In$_5$CuSe$_4$S$_4$ (space group P$\bar{4}$2m)
functional: r²SCAN+SOC
remark: The undoped crystal's own electrons and holes change the coefficient by 10 μV/K or more up to 10¹⁹ per cm³ at 600 K and up to 10²⁰ at 900 K, and the second set's often at heavier doping and lower temperature too. Those values, of which some even have their sign reversed, hang on the gap, and on giving electrons and holes the same relaxation time. r2SCAN usually makes a gap too narrow. HSE06 gives these bands a gap of 1.34 eV; The holes are so heavy that they may hop rather than move in bands, which the calculation assumes
intrinsic S at 600 K: -444 μV K⁻¹
intrinsic S at 900 K: -294 μV K⁻¹

tellurantimony (antimony telluride)
functional: r²SCAN+SOC
remark: The undoped crystal's own electrons and holes change the coefficient by 10 μV/K or more up to 10¹⁸ per cm³ at 300 K, up to 10¹⁹ at 600 K and up to 10²⁰ at 900 K, and the second set's often at heavier doping and lower temperature too. Those values hang on the gap, and on giving electrons and holes the same relaxation time. r2SCAN usually makes a gap too narrow. HSE06 gives these bands a gap of 0.04 eV
intrinsic S at 600 K: 51 μV K⁻¹
intrinsic S at 900 K: 38 μV K⁻¹

W3MoSe4S4 (space group P3m1)
functional: HSE06+SOC
undoped thermopower at 600 K with ∇T along a: -249 μV K⁻¹
undoped thermopower at 900 K with ∇T along a: -206 μV K⁻¹

2H-LiNbS2 (space group P63/mmc)
functional: r²SCAN+SOC
remark: The undoped crystal's own electrons and holes change the coefficient by 10 μV/K or more up to 10¹⁸ per cm³ at 900 K, and the second set's often at heavier doping and lower temperature too. Those values hang on the gap, and on giving electrons and holes the same relaxation time. r2SCAN usually makes a gap too narrow. HSE06 gives these bands a gap of 1.14 eV
undoped thermopower at 600 K with ∇T along a: 61 μV K⁻¹
undoped thermopower at 900 K with ∇T along a: 53 μV K⁻¹

Bi$_2$Ba$_4$O (space group P2$_1$/m)
functional: r²SCAN+SOC
remark: The undoped crystal's own electrons and holes change the coefficient by 10 μV/K or more up to 10¹⁸ per cm³ at 600 K and up to 10¹⁹ at 900 K, and the second set's often at heavier doping and lower temperature too. Those values hang on the gap, and on giving electrons and holes the same relaxation time. r2SCAN usually makes a gap too narrow. HSE06 gives these bands a gap of 0.61 eV
intrinsic S at 300 K: -273 μV K⁻¹
intrinsic S at 600 K: -135 μV K⁻¹
intrinsic S at 900 K: -95 μV K⁻¹

Bi$_2$Sr$_4$O (space group P2$_1$/m)
functional: r²SCAN+SOC
remark: The undoped crystal's own electrons and holes change the coefficient by 10 μV/K or more up to 10¹⁹ per cm³ at 600 K and up to 10²⁰ at 900 K, and the second set's often at heavier doping and lower temperature too. Those values, of which some even have their sign reversed, hang on the gap, and on giving electrons and holes the same relaxation time. r2SCAN usually makes a gap too narrow. HSE06 gives these bands a gap of 0.14 eV
S (undoped, third-best conducting axis, 300 K): -198 μV K⁻¹
S (undoped, third-best conducting axis, 600 K): 6 μV K⁻¹
S (undoped, third-best conducting axis, 900 K): 80 μV K⁻¹

BiSr$_4$NTe (space group I4mm)
functional: r²SCAN+SOC
remark: The undoped crystal's own electrons and holes change the coefficient by 10 μV/K or more up to 10¹⁸ per cm³ at 900 K, and the second set's often at heavier doping and lower temperature too. Those values hang on the gap, and on giving electrons and holes the same relaxation time. r2SCAN usually makes a gap too narrow. HSE06 gives these bands a gap of 0.94 eV
undoped thermopower at 600 K with ∇T along a: -213 μV K⁻¹
undoped thermopower at 900 K with ∇T along a: -168 μV K⁻¹
Seebeck coefficient along c at zero doping and T = 900 K: 1 μV K⁻¹

Cu2ZnGeSe4 (space group I-4)
functional: HSE06+SOC
intrinsic S at 600 K: -534 μV K⁻¹
intrinsic S at 900 K: -308 μV K⁻¹

ZnCaSrSbP (space group Cmc2$_1$)
functional: r²SCAN+SOC
remark: The undoped crystal's own electrons and holes change the coefficient by 10 μV/K or more up to 10¹⁸ per cm³ at 600 K and up to 10¹⁹ at 900 K, and the second set's often at heavier doping and lower temperature too. Those values hang on the gap, and on giving electrons and holes the same relaxation time. r2SCAN usually makes a gap too narrow. HSE06 gives these bands a gap of 0.61 eV
undoped thermopower at 300 K with ∇T along a: 400 μV K⁻¹
undoped thermopower at 600 K with ∇T along a: 228 μV K⁻¹
undoped thermopower at 900 K with ∇T along a: 174 μV K⁻¹
intrinsic S$_{bb}$(300 K): 309 μV K⁻¹
intrinsic S$_{bb}$(600 K): 230 μV K⁻¹
intrinsic S$_{bb}$(900 K): 194 μV K⁻¹

Ag$_2$YSbS$_4$ (space group P2/m)
functional: r²SCAN+SOC
remark: The undoped crystal's own electrons and holes change the coefficient by 10 μV/K or more up to 10¹⁸ per cm³ at 600 K and up to 10¹⁹ at 900 K, and the second set's often at heavier doping and lower temperature too. Those values hang on the gap, and on giving electrons and holes the same relaxation time. r2SCAN usually makes a gap too narrow. HSE06 gives these bands a gap of 0.79 eV
Seebeck coefficient along the most conductive principal axis at 300 K without doping: 506 μV K⁻¹
Seebeck coefficient along the most conductive principal axis at 600 K without doping: 267 μV K⁻¹
Seebeck coefficient along the most conductive principal axis at 900 K without doping: 161 μV K⁻¹
intrinsic S at T = 300 K along the principal axis with the second-largest σ: -689 μV K⁻¹
intrinsic S at T = 600 K along the principal axis with the second-largest σ: -302 μV K⁻¹
intrinsic S at T = 900 K along the principal axis with the second-largest σ: -174 μV K⁻¹

SnZnP$_{14}$ (space group Pnma)
functional: HSE
undoped thermopower at 900 K with ∇T along a: -54 μV K⁻¹
intrinsic S$_{bb}$(900 K): -617 μV K⁻¹
Seebeck coefficient along c at zero doping and T = 900 K: -300 μV K⁻¹

CuBaSb (space group P6$_3$/mmc)
functional: HSE06+SOC
intrinsic S at 300 K: 13 μV K⁻¹
intrinsic S at 600 K: 14 μV K⁻¹
intrinsic S at 900 K: 14 μV K⁻¹

1T-TiS2 (space group P-3m1)
functional: HSE06+SOC
undoped thermopower at 300 K with ∇T along a: 436 μV K⁻¹
undoped thermopower at 600 K with ∇T along a: 194 μV K⁻¹
undoped thermopower at 900 K with ∇T along a: 105 μV K⁻¹
Seebeck coefficient along c at zero doping and T = 300 K: -551 μV K⁻¹
Seebeck coefficient along c at zero doping and T = 600 K: 17 μV K⁻¹
Seebeck coefficient along c at zero doping and T = 900 K: 204 μV K⁻¹

MgCdSn2P4 (space group I-4)
functional: r²SCAN+SOC
intrinsic S at 900 K: -409 μV K⁻¹

FePS (space group P2$_1$/c)
functional: r²SCAN+SOC
remark: The undoped crystal's own electrons and holes change the coefficient by 10 μV/K or more up to 10¹⁹ per cm³ at 600 K and up to 10²⁰ at 900 K, and the second set's often at heavier doping and lower temperature too. Those values, of which some even have their sign reversed, hang on the gap, and on giving electrons and holes the same relaxation time. r2SCAN usually makes a gap too narrow
intrinsic S at 600 K: -40 μV K⁻¹
intrinsic S at 900 K: -66 μV K⁻¹

KSb$_2$ (space group C2/m)
functional: r²SCAN+SOC
remark: The undoped crystal's own electrons and holes change the coefficient by 10 μV/K or more up to 10¹⁹ per cm³ at 600 K and up to 10²⁰ at 900 K, and the second set's often at heavier doping and lower temperature too. Those values, of which some even have their sign reversed, hang on the gap, and on giving electrons and holes the same relaxation time. r2SCAN usually makes a gap too narrow. HSE06 gives these bands a gap of 0.64 eV
Seebeck coefficient along the most conductive principal axis at 300 K without doping: -477 μV K⁻¹
Seebeck coefficient along the most conductive principal axis at 600 K without doping: -266 μV K⁻¹
Seebeck coefficient along the most conductive principal axis at 900 K without doping: -196 μV K⁻¹
intrinsic S at T = 300 K along the principal axis with the second-largest σ: -217 μV K⁻¹
intrinsic S at T = 600 K along the principal axis with the second-largest σ: -61 μV K⁻¹
intrinsic S at T = 900 K along the principal axis with the second-largest σ: 8 μV K⁻¹

tetragonal InTe (space group I4/mcm)
functional: r²SCAN+SOC
remark: The undoped crystal's own electrons and holes change the coefficient by 10 μV/K or more up to 10¹⁹ per cm³ at 300 K, up to 10²⁰ at 600 K and up to 10²⁰ at 900 K, and the second set's often at heavier doping and lower temperature too. Those values, of which some even have their sign reversed, hang on the overlap, and on giving electrons and holes the same relaxation time. r2SCAN can close a real gap. HSE06 gives these bands a gap of 0.15 eV
intrinsic S at 300 K: -52 μV K⁻¹
intrinsic S at 600 K: -66 μV K⁻¹
intrinsic S at 900 K: -71 μV K⁻¹

Ba$_3$BO$_3$P (space group P6$_3$/mmc)
functional: r²SCAN+SOC
undoped thermopower at 900 K with ∇T along a: -529 μV K⁻¹
Seebeck coefficient along c at zero doping and T = 900 K: 518 μV K⁻¹

Sr2Zn2Sb2O (space group P63/mmc)
functional: r²SCAN+SOC
remark: The undoped crystal's own electrons and holes change the coefficient by 10 μV/K or more up to 10¹⁸ per cm³ at 900 K, and the second set's often at heavier doping and lower temperature too. Those values hang on the gap, and on giving electrons and holes the same relaxation time. r2SCAN usually makes a gap too narrow. HSE06 gives these bands a gap of 0.94 eV
intrinsic S at 600 K: -12 μV K⁻¹
intrinsic S at 900 K: -67 μV K⁻¹

HfCu$_4$Te$_4$ (space group I$\bar{4}$2m)
functional: r²SCAN+SOC
remark: The undoped crystal's own electrons and holes change the coefficient by 10 μV/K or more up to 10¹⁸ per cm³ at 900 K, and the second set's often at heavier doping and lower temperature too. Those values hang on the gap, and on giving electrons and holes the same relaxation time. r2SCAN usually makes a gap too narrow. HSE06 gives these bands a gap of 1.88 eV
undoped thermopower at 900 K with ∇T along a: 125 μV K⁻¹
Seebeck coefficient along c at zero doping and T = 900 K: -183 μV K⁻¹

ScCuCaSeS$_2$ (space group Cmcm)
functional: HSE06+SOC
intrinsic S at 900 K: -7 μV K⁻¹

Cu2MgO4 (space group I41/a)
functional: r²SCAN+SOC
remark: The undoped crystal's own electrons and holes change the coefficient by 10 μV/K or more up to 10¹⁸ per cm³ at 600 K and up to 10¹⁹ at 900 K, and the second set's often at heavier doping and lower temperature too. Those values, of which some even have their sign reversed, hang on the gap, and on giving electrons and holes the same relaxation time. r2SCAN usually makes a gap too narrow; The holes are so heavy that they may hop rather than move in bands, which the calculation assumes
undoped thermopower at 600 K with ∇T along a: -527 μV K⁻¹
undoped thermopower at 900 K with ∇T along a: -388 μV K⁻¹
Seebeck coefficient along c at zero doping and T = 600 K: -298 μV K⁻¹
Seebeck coefficient along c at zero doping and T = 900 K: -334 μV K⁻¹

BaTiSe$_3$ (barium titanium selenide) (space group P6$_3$/mmc)
functional: HSE06+SOC
undoped thermopower at 300 K with ∇T along a: 93 μV K⁻¹
undoped thermopower at 600 K with ∇T along a: 122 μV K⁻¹
undoped thermopower at 900 K with ∇T along a: 143 μV K⁻¹
Seebeck coefficient along c at zero doping and T = 300 K: -202 μV K⁻¹
Seebeck coefficient along c at zero doping and T = 600 K: -168 μV K⁻¹
Seebeck coefficient along c at zero doping and T = 900 K: -128 μV K⁻¹

CuAu-ordered copper indium sulfide (space group P$\bar{4}$m2)
functional: HSE06+SOC
undoped thermopower at 600 K with ∇T along a: -615 μV K⁻¹
undoped thermopower at 900 K with ∇T along a: -376 μV K⁻¹
Seebeck coefficient along c at zero doping and T = 600 K: -670 μV K⁻¹
Seebeck coefficient along c at zero doping and T = 900 K: -426 μV K⁻¹

K$_3$AuO (potassium auride oxide) (space group Pm$\bar{3}$m)
functional: HSE06+SOC
intrinsic S at 900 K: -540 μV K⁻¹

CaAs$_3$ (space group P$\bar{1}$)
functional: r²SCAN+SOC
remark: The undoped crystal's own electrons and holes change the coefficient by 10 μV/K or more up to 10¹⁹ per cm³ at 300 K, up to 10²⁰ at 600 K and up to 10²⁰ at 900 K, and the second set's often at heavier doping and lower temperature too. Those values, of which some even have their sign reversed, hang on the overlap, and on giving electrons and holes the same relaxation time. r2SCAN can close a real gap
S (undoped, third-best conducting axis, 300 K): -17 μV K⁻¹
S (undoped, third-best conducting axis, 600 K): -9 μV K⁻¹
S (undoped, third-best conducting axis, 900 K): -34 μV K⁻¹

Bi$_2$Ge$_2$S$_5$ (space group P$\bar{3}$m1)
functional: HSE06+SOC
intrinsic S at 600 K: 71 μV K⁻¹

CsCl-type RuZr
functional: r²SCAN+SOC
remark: The undoped crystal's own electrons and holes change the coefficient by 10 μV/K or more up to 10²¹ per cm³ at 300 K, up to 10²¹ at 600 K and up to 10²¹ at 900 K, and the second set's often at heavier doping and lower temperature too. Those values hang on the overlap, and on giving electrons and holes the same relaxation time. HSE06 gives these bands no gap
intrinsic S at 300 K: 4 μV K⁻¹
intrinsic S at 600 K: 7 μV K⁻¹
intrinsic S at 900 K: 8 μV K⁻¹

In$_2$Ag$_2$Te$_3$Se (space group C2)
functional: r²SCAN+SOC
remark: The undoped crystal's own electrons and holes change the coefficient by 10 μV/K or more up to 10¹⁸ per cm³ at 600 K and up to 10¹⁹ at 900 K, and the second set's often at heavier doping and lower temperature too. Those values, of which some even have their sign reversed, hang on the gap, and on giving electrons and holes the same relaxation time. r2SCAN usually makes a gap too narrow. HSE06 gives these bands a gap of 0.79 eV
intrinsic S at 300 K: -505 μV K⁻¹
intrinsic S at 600 K: -257 μV K⁻¹
intrinsic S at 900 K: -173 μV K⁻¹

InScS$_2$ (space group R3m)
functional: r²SCAN+SOC
remark: The undoped crystal's own electrons and holes change the coefficient by 10 μV/K or more up to 10¹⁸ per cm³ at 600 K and up to 10¹⁹ at 900 K, and the second set's often at heavier doping and lower temperature too. Those values hang on the gap, and on giving electrons and holes the same relaxation time. r2SCAN usually makes a gap too narrow. HSE06 gives these bands a gap of 0.88 eV
intrinsic S at 300 K: 31 μV K⁻¹
intrinsic S at 600 K: 21 μV K⁻¹
intrinsic S at 900 K: 32 μV K⁻¹

Al2BiSb (space group I-42d)
functional: HSE06+SOC
undoped thermopower at 600 K with ∇T along a: -453 μV K⁻¹
undoped thermopower at 900 K with ∇T along a: -284 μV K⁻¹
Seebeck coefficient along c at zero doping and T = 600 K: -432 μV K⁻¹
Seebeck coefficient along c at zero doping and T = 900 K: -247 μV K⁻¹

BiSr$_2$ (space group I4/mmm)
functional: r²SCAN+SOC
remark: The undoped crystal's own electrons and holes change the coefficient by 10 μV/K or more up to 10²⁰ per cm³ at 300 K, up to 10²¹ at 600 K and up to 10²¹ at 900 K, and the second set's often at heavier doping and lower temperature too. Those values, of which some even have their sign reversed, hang on the overlap, and on giving electrons and holes the same relaxation time. r2SCAN can close a real gap. HSE06 gives these bands no gap
undoped thermopower at 600 K with ∇T along a: -1 μV K⁻¹
undoped thermopower at 900 K with ∇T along a: -14 μV K⁻¹
Seebeck coefficient along c at zero doping and T = 300 K: 42 μV K⁻¹
Seebeck coefficient along c at zero doping and T = 600 K: 60 μV K⁻¹
Seebeck coefficient along c at zero doping and T = 900 K: 19 μV K⁻¹